1. arsenopyrite-type rhodium diantimonide: r²SCAN volume of the conventional unit cell 266.0 Å³, number of atoms in the cell 12
2. Zn2Cd4SeSTe4 [C2]: r²SCAN volume of the conventional unit cell 721.5 Å³, number of atoms in the cell 24
3. AgCuSb2Se4 [P21/c]: r²SCAN volume of the conventional unit cell 821.8 Å³, number of formula units Z 4, volume per atom 25.68 Å³
4. InCaF$_{6}$ [Fm$\bar{3}$m]: r²SCAN volume of the conventional unit cell 641.9 Å³, number of atoms in the cell 32